r2SCAN+U gives FeSb3(PO4)4 [Pm] a Vzz at the Fe nucleus of -10.3 ×10²¹ V/m² and an EFG asymmetry (Fe) of 0.74.